Simulation summary

PBEsol run on ErZnF₅ in Immm finished: volume = 11.4 Å³/atom
r2SCAN+rVV10 run on HgUO₄ in Cmmm finished: volume = 15.1 Å³/atom
r2SCAN run on HgZn in P4/mmm finished: volume = 19.4 Å³/atom
PBEsol run on Pt₂NiCuAl₅ in P3m1, -0.75% uniaxial strain parallel to [0001] finished: volume = 16.2 Å³/atom
PET-OMAD-S (machine-learned potential) run on BaAlSiH in Cm finished: volume = 20.4 Å³/atom
r2SCAN run on LiPdGa in F-43m finished: volume = 16.9 Å³/atom
r2SCAN run on CaFe₂As₂ in I4/mmm finished: volume = 18.6 Å³/atom
PBEsol run on Au3Pb in Pm-3m finished: volume = 19.5 Å³/atom
PBEsol run on SbGa3P4 in I-42m finished: volume = 22.2 Å³/atom
PET-OMat-S (machine-learned potential) run on L12 ScAl₃, (111) biaxial strain, ε = +1.6% finished: volume = 17.7 Å³/atom
PBE run on NaAlSn₂ in I-42d finished: volume = 28.3 Å³/atom
r2SCAN run on Ti2Ge2SbTe in P4/nmm finished: volume = 20.2 Å³/atom